First-principles data

r²SCAN+D3(BJ) gives a 2D sheet of RhPoAt in C2/m (1-layer-thick film) a surface electron affinity of 3.89 eV.
r²SCAN+rVV10 predicts that Cs2SnGeBr6 in Fm-3m has a formation energy from the elements of -1.29 eV/atom.
r²SCAN+rVV10 predicts that Al2Se2S in Imm2 has an averaged Al self-IFC of 188 N/m, an averaged Se self-IFC of 144 N/m and an averaged S self-IFC of 156 N/m.
r²SCAN gives VNiRuIr in Pmmm a bulk modulus of 297 GPa.
r²SCAN gives the (110) face of Ba<sub>2</sub>ErRuO<sub>6</sub> in Fm-3m a surface energy σ of 1.55 J/m^2.
r²SCAN + spin-orbit coupling gives Y2FeZn in P4/mmm an orbital moment of Fe for c-axis magnetisation of 0.044 μ_B, an yttrium orbital moment m<sub>orb</sub> for S ∥ a of -0.003 μ_B and an iron orbital moment m<sub>orb</sub> for S ∥ a of 0.058 μ_B.
r²SCAN+rVV10 with HSE06 band edges gives a Be dopant on an Al site in YMgAlSe<sub>4</sub> in Imma an acceptor level (0/-) above E<sub>v</sub> of 0.35 eV and an acceptor level (0/-) below E<sub>c</sub> of 1.05 eV.
r²SCAN with HSE06 band edges gives TaNi3 on BeTe(110) (remark: this method failed its lab check) a φ<sub>Bn</sub> of 1.47 eV and a φ<sub>Bp</sub> of 0.94 eV.
HSE gives MgScZrN<sub>3</sub> in Cmcm a theoretical minimum direct band gap of 1.56 eV and a theoretical energy gap including spin-orbit interaction of 1.26 eV.
r²SCAN gives CaZrO<sub>3</sub> in I4/mcm an in-plane (ab) electron effective mass of 1.1 m0 and an effective electron mass in the c direction of 0.58 m0.
r²SCAN and r²SCAN+rVV10 gives Cs2LiInCl6 in R-3m a static relative permittivity of 7.6.
B3LYP gives Mg2GeSe4 in Pnma a theoretical E<sub>g</sub> of 2.75 eV. Experiment gives it a band gap of 2.02 eV (orthorhombic, single crystal).